Simulation summary

AgAlTeS (space group Cc) by r2SCAN+rVV10 => unit-cell volume (16 atoms) 403.5 Å³
Cd2OS (space group #122) by DFT-HSE06 => unit-cell volume (16 atoms) 325.0 Å³
HgCaF4 (space group #123) by DFT (LDA) => unit-cell volume (6 atoms) 78.91 Å³
Sb3O4Cl (space group #13) by DFT-r2SCAN => unit-cell volume (Z = 2) 293.4 Å³, volume per atom 18.34 Å³
ReCs3H6 (space group #225) by DFT-r2SCAN => unit-cell volume (Z = 4) 801.1 Å³
GaIn2Te2Se (space group #71) by DFT-PBEsol => unit-cell volume (Z = 2) 314.9 Å³, volume per atom 26.24 Å³
MnZr2B6 (space group #55) by DFT-r2SCAN => unit-cell volume 339.8 Å³, number of formula units Z 4
Rh (space group Fm-3m) by DFT-PBEsol => unit-cell volume 53.99 Å³, number of atoms in the cell 4